First-principles data

Crystal, Functional, Remark, Result, expt.
Cmcm HfSi2(010)/I4/mmm Ba2SnO4(001) contact, r²SCAN+rVV10 with HSE06 band edges, this method failed a lab check: a barrier's change between two metals on one substrate, Schottky barrier height for electrons 1.72 eV; Schottky barrier height for holes 2.71 eV, -
"Pm-3m ScPt3(100)/R3m CsGeI3(11-20) contact, lattice match 2", r²SCAN+rVV10 with HSE06 band edges, this method failed a lab check: a barrier's change between two metals on one substrate, Schottky barrier height for electrons 1.44 eV; Schottky barrier height for holes -0.371 eV, -
Im-3m W(110)/R-3m KTbS2(0001) contact, r²SCAN+rVV10 with HSE06 band edges, this method failed a lab check: a barrier's change between two metals on one substrate; 4f levels left out, Schottky barrier height for electrons 2.89 eV; Schottky barrier height for holes 0.26 eV, -
Cmcm Pd3Te2(010) on Pa-3 RuS2(100), r²SCAN+rVV10 with HSE06 band edges, this method failed a lab check: a barrier's change between two metals on one substrate, Schottky barrier height for electrons 0.35 eV; Schottky barrier height for holes 1.40 eV, -
VIr3 in contact with Si(111), r²SCAN with HSE06 band edges, this method failed its lab check, Schottky barrier height for electrons 0.67 eV; Schottky barrier height for holes 0.45 eV, -
B-type pentoxide-type Ta2O5(110) covered by Pb(001), r²SCAN+rVV10 with HSE06 band edges, -, Schottky barrier height for electrons 1.73 eV, -
Nb3Ir in contact with O-terminated diamond(001), r²SCAN with HSE06 band edges, this method failed its lab check, Schottky barrier height for electrons 3.54 eV; Schottky barrier height for holes 1.76 eV, -
Mo(110) on Nb2O5(100) (B-type pentoxide structure), r²SCAN+rVV10 with HSE06 band edges, -, Schottky barrier height for electrons 0.463 eV, -
a-Al0.9Si0.1N1.03 on InAlAs2, r²SCAN with hybrid band edges, a learned potential made the glass; this method failed its lab check, electron tunneling barrier 0.918 eV; hole tunneling barrier 1.457 eV, -
Ba in contact with GaAs(110), r²SCAN with HSE06 band edges, this method failed a lab check: a barrier's change between two contacts on one III–V crystal; this method failed a lab check: a barrier's change between two nitrides or other such compounds on Si or Ge, Schottky barrier height for electrons 0.64 eV; Schottky barrier height for holes 0.58 eV, "Ba on GaAs: Schottky barrier for electrons 0.94 eV (single crystal, (110) face, n-type, clean surface, C/V)"
scheelite-type LiYF4(112) covered by Mg(0001), r²SCAN+rVV10 with HSE06 band edges, -, Schottky barrier height for electrons 2.95 eV, -
P63/mmc Pr(0001)/P-4m2 CdZnTe2(100) [zincblende (110)] contact, r²SCAN+rVV10 with HSE06 band edges, this method failed a lab check: a barrier's change between two metals on one substrate; 4f levels left out, Schottky barrier height for electrons 0.33 eV; Schottky barrier height for holes 1.20 eV, -
TaPt2 on SiGe(110), r²SCAN with HSE06 band edges, this method failed its lab check, Schottky barrier height for electrons 0.71 eV; Schottky barrier height for holes 0.32 eV, -
P63/mmc Mg(0001)/I-42d MgGeAs2(110) contact, r²SCAN+rVV10 with HSE06 band edges, this method failed a lab check: a barrier's change between two metals on one substrate, Schottky barrier height for electrons 0.580 eV; Schottky barrier height for holes 0.933 eV, -
Ba(110) on CaF2(111) (fluorite structure), r²SCAN+rVV10 with HSE06 band edges, -, Schottky barrier height for electrons 1.49 eV, -
Im-3m Ta(100)/Pa-3 MgTe2(100) contact, r²SCAN+rVV10 with HSE06 band edges, this method failed a lab check: a barrier's change between two metals on one substrate, Schottky barrier height for electrons 0.95 eV; Schottky barrier height for holes 0.80 eV, -